Calculated properties

Compound & Space group & Theory & Orientation-averaged ρλ product [10⁻¹⁶ Ω m²] & ρ$_{0λ}$ within the basal plane [10⁻¹⁶ Ω m²] & Bulk resistivity × MFP, c direction [10⁻¹⁶ Ω m²] & Polycrystalline Poisson's ratio ν (Hill average) & v$_{L}$ (polycrystal) [km/s] & Aggregate shear-wave velocity V$_{S}$ [km/s] \\
\hline
Ba2ZnGa & P4/mmm & GGA-PBEsol & 18.04 & 20.52 & 14.52 & 0.219 & 3.089 & 1.853 \\
Ca-Ti-Ni compound CaTiNi$_{2}$ & No. 123 & GGA-PBEsol & 11.64 & 10.25 & 15.99 & 0.308 & 5.228 & 2.751 \\